First-principles data

formula & space group & functional & result & experimental value \\
\hline
Sr2In3 & Fdd2 & DFT-r2SCAN & shear modulus of elasticity 22 GPa; Young's modulus of elasticity 54 GPa & - \\
NaCl-type hafnium carbide & - & r2SCAN+rVV10 & shear modulus of elasticity 198 GPa; Young's modulus of elasticity 470 GPa & shear modulus = 193 GPa (B1 NaCl), Young's modulus = 424 GPa (rock salt) \\
orthorhombic DyPtGe₂ & Immm, #71 & DFT-r2SCAN & shear modulus of elasticity 58.8 GPa; Young's modulus of elasticity 152 GPa; Poisson ratio (ν) 0.30; ρ_calc 10.9 g/cc; bulk modulus −V(∂P/∂V) 125 GPa; AU 0.45 & - \\
hexagonal AcPtPb & P6̄2m, #189 & DFT-r2SCAN & shear modulus of elasticity 36 GPa; Young's modulus of elasticity 93 GPa & - \\
orthorhombic LaMg₂NbN₄ & Pmn2₁, #31 & DFT-r2SCAN & shear modulus of elasticity 42.6 GPa; Young's modulus of elasticity 114 GPa; Poisson ratio (ν) 0.33; ρ_calc 4.65 g/cc; bulk modulus −V(∂P/∂V) 109 GPa; AU 0.66 & - \\
tetragonal Nb₂PtCu & P4/mmm, #123 & DFT-r2SCAN & shear modulus of elasticity 75.1 GPa; Young's modulus of elasticity 201 GPa; Poisson ratio (ν) 0.34; ρ_calc 11.9 g/cc; bulk modulus −V(∂P/∂V) 208 GPa; AU 2.1 & - \\
LiNbCoAl & F-43m & DFT-r2SCAN & shear modulus of elasticity 102 GPa; Young's modulus of elasticity 251 GPa; Poisson ratio (ν) 0.23; ρ_calc 5.95 g/cc; bulk modulus −V(∂P/∂V) 155 GPa; AU 0.12 & - \\
LiAuGa & P63/mmc & DFT-PBEsol & shear modulus of elasticity 30 GPa; Young's modulus of elasticity 79 GPa & - \\
TlHCO2 & Pnna & DFT-r2SCAN & shear modulus of elasticity 6.1 GPa; Young's modulus of elasticity 15.8 GPa; Poisson ratio (ν) 0.29; ρ_calc 5.32 g/cc; bulk modulus −V(∂P/∂V) 12.3 GPa; AU 2.7 & - \\
K2NaAlSb2 & Ibam & r2SCAN+rVV10 & shear modulus of elasticity 13.0 GPa; Young's modulus of elasticity 32.7 GPa; Poisson ratio (ν) 0.26; ρ_calc 3.23 g/cc; bulk modulus −V(∂P/∂V) 22.3 GPa; AU 0.45 & - \\
orthorhombic YSc₂P₃ & Immm, #71 & DFT-r2SCAN & shear modulus of elasticity 66.1 GPa; Young's modulus of elasticity 162 GPa; Poisson ratio (ν) 0.22; ρ_calc 3.72 g/cc; bulk modulus −V(∂P/∂V) 96.7 GPa; AU 0.32 & - \\
trigonal SrMg₂Ag₂In & P3̄m1, #164 & DFT-r2SCAN & shear modulus of elasticity 20.0 GPa; Young's modulus of elasticity 51.7 GPa; Poisson ratio (ν) 0.29; ρ_calc 5.35 g/cc; bulk modulus −V(∂P/∂V) 38.5 GPa; AU 0.82 & - \\
tetragonal Mn₃Pd₁₂Pt & P4/mmm, #123 & DFT-r2SCAN & shear modulus of elasticity 60.7 GPa; Young's modulus of elasticity 163 GPa; Poisson ratio (ν) 0.34; ρ_calc 11.4 g/cc; bulk modulus −V(∂P/∂V) 173 GPa; AU 1.1 & - \\
ScZr5Al2 & Pbam & DFT-r2SCAN & shear modulus of elasticity 52.7 GPa; Young's modulus of elasticity 133 GPa; Poisson ratio (ν) 0.27; ρ_calc 5.50 g/cc; bulk modulus −V(∂P/∂V) 94.8 GPa; AU 0.55 & - \\
Co4PdAl5 & P4/mmm & DFT-r2SCAN & shear modulus of elasticity 108 GPa; Young's modulus of elasticity 269 GPa; Poisson ratio (ν) 0.25; ρ_calc 6.61 g/cc; bulk modulus −V(∂P/∂V) 176 GPa; AU 0.46 & - \\
cubic Co₁₂Pt₁₇ & I4̄3m, #217 & DFT-r2SCAN & shear modulus of elasticity 57.6 GPa; Young's modulus of elasticity 160 GPa; Poisson ratio (ν) 0.39; ρ_calc 16.8 g/cc; bulk modulus −V(∂P/∂V) 237 GPa; AU 0.99 & - \\